clinopyroxene MgGeO3 by Boltzmann equation in r²SCAN → relative coherence contribution to the lattice thermal conductivity at room temperature (BTE, r2SCAN) 3.92 %, ratio of maximum to minimum directional lattice thermal conductivity at room temperature from the Boltzmann transport equation with the r2SCAN functional 1.83, r2SCAN phonon thermal conductivity κph in the direction of poorest heat conduction at room temperature 9.90 W m-1 K-1, mean phonon Γ/ω at room temperature (r2SCAN BTE) 1.12 %, directionally averaged lattice thermal conductivity κL at room temperature from the r2SCAN phonon BTE 12.72 W m-1 K-1